Simulation summary

compound	space group	functional	D(E_F) [per eV per atom]
Ni8Zn	I4/mmm	DFT (r2SCAN)	1.10
intermetallic Mg2Pd4AuBi	R-3m	DFT (r2SCAN)	0.35
ordered SrPd2As1.5P0.5	P-4m2	DFT (r2SCAN)	0.49
intermetallic Ir2Cu2Zn5	P-1	DFT (r2SCAN)	0.27
PrNi2Ge2	I4/mmm	DFT (r2SCAN)	0.68
scandium iridium germanide Sc6Ir5Ge	Immm	DFT (r2SCAN)	0.27
intermetallic HfGaAl	Cmmm	DFT (r2SCAN)	0.27
intermetallic LaPd3In2	Pnma	DFT (r2SCAN)	0.40